- Ni4AlSi (space group Pmc21): r²SCAN g(E_F) 0.34 per eV per atom